Calculated properties

rhombohedral ordered CdTe$_{0.2}$S$_{0.8}$ (No. 160), (01-120) facet, top layer Cd$_{5}$TeS$_{4}$, then Cd$_{5}$TeS$_{4}$, from the bulk band edges by r²SCAN+rVV10 → surface electron affinity 4.8 eV
CuCoS2 (R-3m), (11-20) surface, 11.6 Å film by HISS → surface electron affinity 4.8 eV
double perovskite La$_{2}$ZnTiO$_{6}$, (10-1) facet, top layer O, then O and O, from the bulk band edges by r2SCAN meta-GGA → surface electron affinity 2.5 eV
orthorhombic Y$_{3}$TaO$_{7}$ (No. 20), (011) facet, top layer 2 O, then O, from the bulk band edges by r2SCAN meta-GGA → surface electron affinity 2.5 eV